{"compound": "2H-MoS2", "space_group": "P63/mmc", "system": "interstitial Ag, in the growth that favours it most", "method": "r2SCAN+rVV10 with HSE06 band edges", "energy of formation for net charge +1 with the electron chemical potential at the VBM [eV]": 1.09, "energy of formation for net charge 0 with the electron chemical potential at the VBM [eV]": 2.47}
{"compound": "Sr2HoReO6", "space_group": "Fm-3m", "method": "r2SCAN meta-GGA", "volume [Å3/atom]": 14}
{"compound": "CrRu4Al3", "space_group": "P4/mmm", "method": "r2SCAN meta-GGA", "elastic modulus c11 [GPa]": 369, "elastic modulus c12 [GPa]": 146, "elastic modulus c13 [GPa]": 159, "elastic modulus c33 [GPa]": 353, "elastic modulus c44 [GPa]": 141, "elastic modulus c66 [GPa]": 144}
{"compound": "MnLa6Ge2S14", "space_group": "P3, No. 143", "system": "300 K", "method": "r2SCAN meta-GGA", "upper cut-off frequency enclosing 50% of the integrated spectral thermal conductivity κ(ω) [cm-1]": 35, "upper cut-off frequency enclosing 90% of the integrated spectral thermal conductivity κ(ω) [cm-1]": 65}
{"compound": "Bi4Sn3Ba2", "space_group": "P-1, No. 2", "method": "r2SCAN+rVV10", "bare conduction-electron plasma energy E_p [eV]": 3.44, "lowest principal unscreened plasma frequency [eV]": 2.51, "lowest plasmon frequency [eV]": 11.27, "solar-weighted absorptance of an optically thick sample [%]": 44, "light transmittance τ_v of a 10 nm layer [%]": 28, "bandwidth of hyperbolic dispersion [eV]": 0.00}
{"compound": "Ga4TiO8", "space_group": "C2/m", "system": "(71-1) surface, ending in Ga4TiO8 over Ga4TiO8, from the bulk band edges", "method": "r2SCAN meta-GGA", "CBM depth below vacuum [eV]": 4.9}
{"compound": "Rb4BiPu3O12", "space_group": "I4/mmm", "method": "r2SCAN meta-GGA", "distance between the nearest plutonium and oxygen atoms [Å]": 1.99, "distance between the nearest bismuth and oxygen atoms [Å]": 2.30, "distance between the nearest rubidium and oxygen atoms [Å]": 3.07}
{"compound": "ZnFe3", "space_group": "P6_3/mmc, No. 194", "method": "DFT (PBEsol)", "formation energy from the elements [eV per atom]": 0.1}
{"compound": "PbZr", "space_group": "Cmcm, No. 63", "method": "HSE12s", "density of states N(E) averaged over approximately E_F ± 0.2 eV [states/eV per atom]": 0.434}
{"compound": "KCs3O", "space_group": "P6_3/mmc, No. 194", "method": "r2SCAN meta-GGA", "formation energy from the elements [eV per atom]": -0.6}
{"compound": "AlVPt2", "space_group": "P4/mmm, No. 123", "method": "r2SCAN meta-GGA", "N(E_F) with SOC [per eV per atom]": 0.31, "spin-orbit-corrected cohesive energy E_coh [eV per atom]": 5.47}
{"compound": "RuNiSrO6", "space_group": "C2, No. 5", "method": "r2SCAN+U", "volume [Å3/atom]": 13}
{"compound": "ZrBaAs2", "space_group": "P6_3/mmc, No. 194", "method": "optB88-vdW", "remark": "without LO-TO splitting", "highest phonon wavenumber at q = 0 (without LO–TO splitting) [cm-1]": 215}
{"compound": "Ag2Y3", "space_group": "I4/mmm, No. 139", "method": "r2SCAN meta-GGA", "elastic modulus c11 [GPa]": 102, "elastic modulus c12 [GPa]": 40.7, "elastic modulus c13 [GPa]": 43.5, "elastic modulus c33 [GPa]": 96.0, "elastic modulus c44 [GPa]": 35.8, "elastic modulus c66 [GPa]": 32.3}
{"compound": "HgZn2S3", "space_group": "Cm", "method": "DFT-LDA", "computed largest gap near E_F [eV]": 0.983, "computed HOMO-LUMO gap [eV]": 0.983}
{"compound": "CrGa2SbO8", "space_group": "Cmmm, No. 65", "method": "r2SCAN+U", "unsigned on-site spin magnetic moment (Cr, w/ SOC) [Bohr magnetons]": 1.12}
{"compound": "V5KS8", "space_group": "Cm, No. 8", "method": "r2SCAN meta-GGA", "remark": "may be too low, without LO-TO splitting", "ω_max [cm-1]": 411}
{"compound": "ScK2H5", "space_group": "P4/mmm, No. 123", "method": "HSE06+BSE", "exciton binding energy (lowest direct state) [eV]": 1.893, "photon energy of the first optically allowed exciton resonance [eV]": 1.904}
{"compound": "Ni4IrCu4", "space_group": "I4/mmm", "method": "r2SCAN + spin-orbit coupling", "orbital moment of Ni for c-axis magnetisation [Bohr magnetons]": 0.043, "orbital moment of Cu for c-axis magnetisation [Bohr magnetons]": -0.004, "Cu orbital moment for magnetization along the a axis [Bohr magnetons]": 0.002}
{"compound": "Ba3Ga2", "space_group": "C2/c", "method": "r2SCAN meta-GGA", "bare conduction-electron plasma energy E_p [eV]": 1.55, "lowest principal unscreened plasma frequency [eV]": 1.37, "lowest plasmon frequency [eV]": 8.73, "quasi-static Q_LSPR (−ε_1/ε_2) at 633 nm": 0.04, "solar-weighted absorptance of an optically thick sample [%]": 49, "light transmittance τ_v of a 10 nm layer [%]": 35}
{"compound": "Mo3WTe4S4", "space_group": "P-6m2, No. 187", "system": "600 K", "method": "r2SCAN+rVV10", "median v_g (heat carriers, lowest-κ direction) [km/s]": 1.5, "median lifetime of heat-carrying phonons along the direction of lowest thermal conductivity [ps]": 49}
{"compound": "ThAgRbS3", "space_group": "Cmcm, No. 63", "method": "r2SCAN+rVV10", "bulk modulus B [GPa]": 35}
{"compound": "Co(10-10) (P6_3/mmc) deposited on LaBO3(100) (Pnma)", "method": "r2SCAN+rVV10", "remark": "this method failed a lab check: work of separation", "work of separation [J/m²]": 1.44}
{"compound": "FeNi6Sb", "space_group": "P4/mmm", "method": "r2SCAN meta-GGA", "bulk modulus B [GPa]": 193}